{"formula": "Mg₆Bi₃Sb", "sg": "Cmc2₁", "xc": "r2SCAN+rVV10", "bulk modulus [GPa]": 33.9}
{"formula": "ZrTeS4", "sg": "P2/m", "xc": "r2SCAN+rVV10", "bulk modulus [GPa]": 26.3}
{"formula": "La₂Rh₃PdAs₄", "sg": "P-4m2", "xc": "r²SCAN", "bulk modulus [GPa]": 135}
{"formula": "CsTaB2O6", "sg": "Pmn21", "xc": "r²SCAN", "bulk modulus [GPa]": 87.1}